Computed values

Ga7AlP8 [P-4m2] was studied in DFT (PBEsol), where its unit cell volume equals 322.5 Å³ and its number of formula units Z equals 1.
Within DFT (PBEsol), Nb2CrCu [Fm-3m] is found to have a unit cell volume (16 atoms) of 233.4 Å³ and a volume per atom of 14.59 Å³.
O$_{9}$Pb$_{3}$Ti$_{2}$Zr [Cmmm] was studied in SevenNet-l3i5+D3(BJ) (machine-learned potential), where its unit cell volume (30 atoms) equals 394.3 Å³.
indium antimonate (InSbO$_{4}$) [Cmcm] was studied in PET-OMat-S (machine-learned potential), where its unit cell volume equals 365.0 Å³, its number of formula units Z equals 4 and its volume per atom equals 15.21 Å³.
Within DFT (PBE), scheelite SrWO4 [I41/a] is found to have a unit cell volume (Z = 4) of 365.3 Å³.
PdTa [Pm$\bar{3}$m] was studied in SevenNet-0 (machine-learned potential), where its unit cell volume (Z = 1) equals 34.16 Å³.
Within DFT (r2SCAN), EuH$_{6}$LaNa [P3] is found to have a unit cell volume (Z = 1) of 120.4 Å³.
Nb8Ti3AlMo4 [Pm-3m] was studied in MACE-MPA-0 (machine-learned potential), where its unit cell volume equals 270.9 Å³ and its number of atoms in the cell equals 16.
AlGa$_{3}$S$_{2}$Se$_{2}$ [Cm] was studied in PET-MAD-S 1.6+D3(BJ) (machine-learned potential), where its unit cell volume equals 365.7 Å³, its number of atoms in the cell equals 16 and its volume per atom equals 22.86 Å³.
Within r2SCAN+rVV10, Cl$_{6}$Pb$_{2}$Pd [P$\bar{1}$] is found to have a unit cell volume (Z = 1) of 222.9 Å³ and a volume per atom of 24.77 Å³.
Within MACE-MPA-0 (machine-learned potential), BaCaBiH [P-6m2] is found to have a unit cell volume of 120.0 Å³ and a number of atoms in the cell of 4.
Within r2SCAN+rVV10, Ge2O3 [R-3] is found to have a unit cell volume (hexagonal axes) of 395.5 Å³ and a number of atoms in the cell of 30.